Compound, Space group, Theory, High-frequency dielectric constant (HSE06)
skippenite (Bi2TeSe2), R-3m, "HSE06, on the structure from r²SCAN+rVV10", 17.92